{"formula": "C₁₂H₂₄Br₂N₆S₃Zn", "sg": "R3", "xc": "r2SCAN+rVV10", "first-neighbor distance r(Zn–Br) [Å]": 2.49}
{"formula": "Al₃Pt₄La₂Si", "sg": "P4̄m2", "xc": "DFT-r2SCAN", "first-neighbor distance r(Pt–Al) [Å]": 2.51, "first-neighbor distance r(Pt–Si) [Å]": 2.51, "first-neighbor distance r(La–Pt) [Å]": 3.29}
{"formula": "SnBa₂Se₃F₂", "sg": "Pnma", "xc": "r2SCAN+rVV10", "first-neighbor distance r(Sn–Se) [Å]": 2.49, "first-neighbor distance r(Ba–F) [Å]": 2.67}
{"formula": "In₄Rh₅Ta", "sg": "P4/mmm", "xc": "DFT-r2SCAN", "first-neighbor distance r(Ta–Rh) [Å]": 2.73, "first-neighbor distance r(Rh–In) [Å]": 2.77}
{"formula": "AlIn₃Te₄", "sg": "Pmn2₁", "xc": "r2SCAN+rVV10", "first-neighbor distance r(Al–Te) [Å]": 2.63, "first-neighbor distance r(In–Te) [Å]": 2.94}
{"formula": "EuP6N12H4", "sg": "Fmm2", "xc": "DFT-r2SCAN", "first-neighbor distance r(N–H) [Å]": 1.02, "first-neighbor distance r(P–N) [Å]": 1.59, "first-neighbor distance r(Eu–N) [Å]": 2.63}
{"formula": "Rh₃FeTi₈", "sg": "P4/mmm", "xc": "DFT-r2SCAN", "first-neighbor distance r(Ti–Fe) [Å]": 2.58, "first-neighbor distance r(Ti–Rh) [Å]": 2.67}
{"formula": "Pd₃Rh₃Sc₂", "sg": "Pmmm", "xc": "DFT-r2SCAN", "first-neighbor distance r(Sc–Rh) [Å]": 2.75, "first-neighbor distance r(Rh–Pd) [Å]": 2.76, "shortest Pd–Pd distance [Å]": 2.78}
{"formula": "InNi₂Lu₂", "sg": "P4/mbm", "xc": "DFT-r2SCAN", "shortest Ni–Ni distance [Å]": 2.46, "first-neighbor distance r(Lu–Ni) [Å]": 2.75, "first-neighbor distance r(Ni–In) [Å]": 2.89}
{"formula": "Al₂Fe₁₅Zr₂", "sg": "R3̄m", "xc": "DFT-r2SCAN", "shortest Fe–Fe distance [Å]": 2.41, "first-neighbor distance r(Fe–Al) [Å]": 2.55, "first-neighbor distance r(Zr–Fe) [Å]": 2.93}
{"formula": "K2MnAuBr6", "sg": "I4/m", "xc": "r2SCAN+U+rVV10", "first-neighbor distance r(Au–Br) [Å]": 2.58, "first-neighbor distance r(Mn–Br) [Å]": 2.58, "first-neighbor distance r(K–Br) [Å]": 3.43}
{"formula": "α-SrSiO3", "sg": "C2/c", "xc": "DFT-r2SCAN", "first-neighbor distance r(Si–O) [Å]": 1.59, "first-neighbor distance r(Sr–O) [Å]": 2.45}